DFT results

According to DFT (r2SCAN), tetragonal intermetallic V5W4Al (P4/mmm, No. 123) has an imaginary part of the dielectric constant due to interband transitions at 0.5 eV of 114, an imaginary part of the dielectric constant due to interband transitions at 0.75 eV of 88, an imaginary part of the dielectric constant due to interband transitions at 1 eV of 54, an imaginary part of the dielectric constant due to interband transitions at 1.25 eV of 47, an imaginary part of the dielectric constant due to interband transitions at 1.5 eV of 34 and an imaginary part of the dielectric constant due to interband transitions at 2 eV of 23.

At the DFT (r2SCAN) level, cubic calcium palladium silicide Ca3Pd4Si4 (I-43m, No. 217) shows an imaginary part of the dielectric constant due to interband transitions at 0.5 eV of 49, an imaginary part of the dielectric constant due to interband transitions at 0.75 eV of 30, an imaginary part of the dielectric constant due to interband transitions at 1 eV of 18, an imaginary part of the dielectric constant due to interband transitions at 1.25 eV of 15, an imaginary part of the dielectric constant due to interband transitions at 1.5 eV of 17 and an imaginary part of the dielectric constant due to interband transitions at 2 eV of 16.

At the DFT (r2SCAN) level, orthorhombic intermetallic ScMgGa2 (Cmcm, No. 63) shows an imaginary part of the dielectric constant due to interband transitions at 0.5 eV of 32, an imaginary part of the dielectric constant due to interband transitions at 0.75 eV of 35, an imaginary part of the dielectric constant due to interband transitions at 1 eV of 28, an imaginary part of the dielectric constant due to interband transitions at 1.25 eV of 25, an imaginary part of the dielectric constant due to interband transitions at 1.5 eV of 23 and an imaginary part of the dielectric constant due to interband transitions at 2 eV of 22.

At the DFT (r2SCAN) level, orthorhombic platinum copper silicide Pt6Cu5Si (Immm, No. 71) shows an imaginary part of the dielectric constant due to interband transitions at 3 eV of 12 and an imaginary part of the dielectric constant due to interband transitions at 5 eV of 6.0.